Computed values

crystal  symmetry  method  remark  result  experiment
VMn2  I4/mmm, #139  GGA-PBEsol  -  volumetric mass density 8.02 g cm⁻³; E_compound − E_competing phases 108 meV per atom; density of states at the Fermi energy 1.17 per eV per atom  -
Sc2HfN  C2/m, #12  r²SCAN  -  volumetric mass density 6.78 g cm⁻³; E_compound − E_competing phases 23 meV per atom; cohesive energy per atom 5.88 eV/atom; density of states at the Fermi energy 0.52 per eV per atom  -
Cu4Ga  I-42m, #121  r²SCAN  -  volumetric mass density 7.830 g cm⁻³; average distance from each atom to its closest neighbor 2.359 Å; a-axis lattice constant 4.816 Å; lattice parameter c 5.924 Å; mean bond length between the Cu site and its 11 nearest neighbours 2.676 Å  -
Se82Ge18 glass  -  r2SCAN+rVV10  a learned potential made the glass  gravimetric density 4.201 g cm⁻³; Young's modulus 13.467 GPa; average coordination number 2.360; mean bond length ⟨d⟩ 2.373 Å; formation energy -0.075 eV/atom  -
skippenite (Bi2TeSe2)  R-3m  r²SCAN  -  volumetric mass density 7.25 g cm⁻³; E_compound − E_competing phases 41 meV per atom; cohesive energy per atom 2.72 eV/atom  density = 7.94 g/cm³ (skippenite, calculated from X-ray cell)
Ti2W7N10  I4/mmm, #139  r²SCAN  -  volumetric mass density 12.08 g cm⁻³; cohesive energy per atom 6.75 eV/atom; density of states at the Fermi energy 0.20 per eV per atom  -
Zn4CrSe5  Cm, #8  r²SCAN  -  volumetric mass density 5.10 g cm⁻³  -
SiO2-Al2O3-ZrO2 glass (molar ratio 70.2:17:12.9)  -  r2SCAN+rVV10  a learned potential made the glass  gravimetric density 2.756 g cm⁻³; Young's modulus 82.328 GPa; average cation CN 4.230; mean bond length ⟨d⟩ 1.732 Å; formation energy -3.061 eV/atom  -
Mg5ZnS2Te4  P3m1  GGA-PBEsol  -  volumetric mass density 3.682 g cm⁻³; average distance from each atom to its closest neighbor 2.577 Å; a-axis lattice constant 4.310 Å; mean bond length between the Mg site and its 4 nearest neighbours 2.673 Å  -
Ba3Zn3N4  P-1, #2  r²SCAN  -  volumetric mass density 4.71 g cm⁻³; E_compound − E_competing phases 174 meV per atom; cohesive energy per atom 3.34 eV/atom  -
Ta4FeRu3  I4/mmm, #139  r²SCAN  -  volumetric mass density 14.5 g cm⁻³  -
Ge45Se39Te16 glass  -  r2SCAN+rVV10  a learned potential made the glass  specific mass 4.89 g cm⁻³  -